First-principles data

Formula  Symmetry  Case  Theory  Remark  Result
Nb3Se4  P63/m  neutral Se vacancy, site 2c at 1/3 2/3 0.25, Se-rich  DFT-r2SCAN  -  E_form 3.44 eV
Co3Al3Si4  Im-3m  -  DFT-r2SCAN  -  mass per unit volume 4.73 g cm⁻³; ΔE vs. competing phases 41 meV per atom; crystal binding energy relative to isolated atoms 4.71 eV atom⁻¹; N(EF) 0.27 per eV per atom
NaSrSbCl6  P312  -  DFT-HSE06  -  calculated band-gap energy 4.24 eV
Y-Pd compound YPd  Cmcm  -  DFT-HSE06  -  average volume per atom 22.4 Å^3/atom
Ti-Pt-Al compound TiPtAl2  P4/mmm  -  DFT-HSE06  doubtful: it includes the strain energy of another functional's geometry  formation energy from the elements -0.82 eV atom⁻¹
HfPtS3Se  Cm  -  DFT-r2SCAN  doubtful: it includes the strain energy of another functional's geometry  formation energy from the elements -1.02 eV atom⁻¹
Ta-Mo-Fe compound Ta4Mo3Fe  Pmmm  -  DFT-r2SCAN  -  G 96 GPa; tensile modulus 253 GPa
MnOF  Imma  -  r2SCAN+U  -  phonon cutoff frequency 789 1/cm; highest zone-centre LO frequency 789 1/cm; mean vibrational frequency 339 1/cm; ΘD from the first moment of the phonon DOS 651 K; largest gap in the vibrational density of states (VDOS) 21 1/cm; zero-point vibrational energy (ZPVE) 63.1 meV per atom
potassium strontium plutonium oxide (K2SrPuO4)  P2/m  -  r2SCAN+U  -  calculated min. direct gap 2.11 eV; calculated band gap including spin-orbit coupling 1.79 eV
Y2PSe  I4_1/amd  -  DFT-r2SCAN  -  principal EFG component Vzz at the Y site -3.70 ×10²¹ V/m²; EFG asymmetry (Y) 0.89; principal EFG component Vzz at the P site -1.51 ×10²¹ V/m²; EFG asymmetry (P) 0.00; principal EFG component Vzz at the Se site 2.96 ×10²¹ V/m²; EFG asymmetry (Se) 0.00
K2TlY2ScS6  C2/m  gap: HSE06, wavelength: 193, period: 100, width: 30, height: 150  r2SCAN with the gap of HSE06, with independent particles  -  index of refraction of the film at 193 nm 1.94; film extinction coefficient at 193 nm 1.57
KCa3GaAl2Ge3O14  Cm  -  DFT-HSE06  -  calculated min. direct gap 5.35 eV
GeAsTe3  P-31m  (0001) face, terminated by 3 Te, with Ge beneath, from the bulk band edges  r2SCAN+rVV10  -  conduction band minimum below the vacuum level 4.38 eV
CsZnP  P63/mmc  -  DFT-r2SCAN  -  average volume per atom 28.2 Å^3/atom
CuCmO2  R-3m  -  DFT-r2SCAN  -  VB1–VB2 splitting in the spin channel of the VBM 0.00 eV
Sr2FeWO6 (strontium iron tungstate)  P2_1/c  -  r2SCAN+U  -  principal EFG component Vzz at the Sr site -3.70 ×10²¹ V/m²; EFG asymmetry (Sr) 0.57; magnitude of CQ(Sr) 27.3 MHz; position of the highest-frequency peak in the strontium NQR spectrum 4.42 MHz; principal EFG component Vzz at the Fe site 16.5 ×10²¹ V/m²; EFG asymmetry (Fe) 0.22